Computed values

- CaNbB$_4$ in P6/mmm, No. 191: r²SCAN unit cell volume (Z = 1) 62.69 Å³, volume per atom 10.45 Å³
- Cu$_2$PbS$_2$Se in Imm2, No. 44: PET-MAD-S 1.6 (machine-learned potential) volume of the unit cell 264.9 Å³, number of atoms in the cell 12
- ordered PbS$_{0.5}$Se$_{0.5}$ in R$\bar{3}$m, No. 166: MACE-MPA-0 (machine-learned potential) volume of the unit cell (hexagonal axes) 344.6 Å³, number of atoms in the cell 12
- Ir$_5$Bi in P$\bar{3}$, No. 147: r²SCAN unit cell volume (Z = 12) 1314 Å³
- Ac$_2$O$_2$(O$_2$) in C2/m, No. 12: r²SCAN conventional cell volume (Z = 2) 212.4 Å³
- MgMn$_4$Sn in F$\bar{4}$3m, No. 216: r²SCAN unit cell volume 314.8 Å³, number of formula units Z 4, volume per atom 13.12 Å³
- GdMoB3 in P21/m: PBE unit cell volume 116.8 Å³, number of atoms in the cell 10
- MnCoPtAl in F$\bar{4}$3m, No. 216: PET-OMat-S (machine-learned potential) unit-cell volume (16 atoms) 213.5 Å³, volume per atom 13.34 Å³
- cubic perovskite barium metastannate: PBE cell volume 75.29 Å³, number of atoms in the cell 5
- RhAuPb$_4$ in I422, No. 97: PBEsol cell volume 280.1 Å³, number of atoms in the cell 12
- BaSrGa2Se5 in C2/c: r²SCAN volume of the unit cell (Z = 8) 2105 Å³
- InBPAs in P3m1, No. 156: LDA unit cell volume 74.39 Å³, number of atoms in the cell 4
- NpO$_2$F$_2$ (neptunyl difluoride) in R$\bar{3}$m, No. 166: r²SCAN+rVV10 conventional cell volume (hexagonal axes) 223.6 Å³, number of formula units Z 3
- ReB$_2$ (rhenium diboride) in P6$_3$/mmc, No. 194: HISS volume of the unit cell 104.1 Å³, number of atoms in the cell 12, volume per atom 8.674 Å³
- Sc$_2$Ge$_3$O$_9$ in R$\bar{3}$c, No. 167: HSE06 cell volume (hexagonal axes) 981.1 Å³, number of atoms in the cell 84, volume per atom 11.68 Å³
- In$_4$BAs$_4$Sb in R3m, No. 160: PBEsol volume of the unit cell (hexagonal axes, 30 atoms) 795.5 Å³